Computed values

1. LuPd2CdSb2 in R3m: r2SCAN net magnetic moment 0.00 μB per formula unit